First-principles data

crystal, symmetry, method, result
Ba2NiS5Zr, Cmc21, r2SCAN+rVV10, bulk modulus divided by modulus of rigidity 2.02; longitudinal sound velocity 4.32 km/s; transverse elastic wave velocity v_t 2.36 km/s; v_m 2.63 km/s; Debye temperature θ_D 270 K; κ_min 0.60 W/(m·K)
Sr23YZr4O32, Cmmm, r2SCAN, density 4.78 g/cm³; formation energy ΔE_cp relative to the most competing phases 40 meV atom⁻¹; cohesive energy per atom 5.81 eV per atom; density of states at the Fermi level 0.13 per eV per atom